Calculated properties

Compound  Symmetry  Method  Result
IrPtGeSi  Pmn2_1, #31  DFT-PBEsol  unit cell volume 120.7 Å³; number of formula units Z 2; volume per atom 15.08 Å³
V4ZnC2As  P-6m2  r²SCAN+D3(BJ)-ATM  cell volume (Z = 1) 93.73 Å³
ordered RhSi0.5Ge0.5  Pmc2_1, #26  DFT-PBEsol  unit-cell volume (8 atoms) 113.1 Å³
Li2SrTe2  P-3m1, #164  WC  unit cell volume (5 atoms) 141.6 Å³
ScTa2Ru  Immm  DFT-PBEsol  volume of the unit cell (Z = 2) 135.8 Å³
La2Co5PtAl4  Cmmm, #65  PET-OMat-S (machine-learned potential)  volume of the conventional unit cell 385.6 Å³; number of formula units Z 2; volume per atom 16.07 Å³
SrAuAs  Cmcm, #63  PET-OMat-S (machine-learned potential)  unit cell volume 323.3 Å³; number of formula units Z 4
InAl2As2P  P3m1  DFT (r2SCAN)  cell volume 142.8 Å³; number of formula units Z 1
Na2PdClBr3  Amm2  vdW-DF3-opt1  unit cell volume 364.1 Å³; number of atoms in the cell 14
lithium metathioborate (LiBS2)  I-42d, #122  DFT (r2SCAN)  unit-cell volume 236.2 Å³; number of formula units Z 4
VSnSe4  P2/m, #10  PBE+D3(BJ)  cell volume (6 atoms) 134.3 Å³
KCuH2  I4/mcm, #140  DFT (r2SCAN)  conventional cell volume (Z = 4) 250.2 Å³
Ta3VO10  Pm, #6  DFT (LDA)  unit cell volume 221.7 Å³; number of formula units Z 1
La3NAs2  Immm, #71  PET-OMAD-S (machine-learned potential)  unit cell volume 302.0 Å³; number of formula units Z 2
Ti2ZnSn  I4/mmm  MACE-MPA-0 (machine-learned potential)  cell volume 137.7 Å³; number of formula units Z 2; volume per atom 17.21 Å³
YMn2PdO6  Cmmm, #65  r²SCAN+U  unit cell volume 226.4 Å³; number of atoms in the cell 20; volume per atom 11.32 Å³